DFT results

Within r2SCAN+rVV10, Pm-3m TiIr3(100) on top of Cmce Ba2PdF6(100) is found to have a shortest distance across the interface of 1.94 Å and an interface dipole of 0.33 eV. Within r²SCAN, SrHF(101) (P4/nmm, no. 129) (t_film = 13.3 Å) is found to have a γ_surf of 0.4 J m-2. CrSCl (Pmmn, no. 59) ((001)-plane biaxial strain: +1%) was studied in HSEsol, where its computed band gap equals 1.9 eV. TaIr3(0001) (R-3m, no. 166) (t_film = 4.5 Å) was studied in PBEsol, where its γ_surf equals 2.9 J m-2.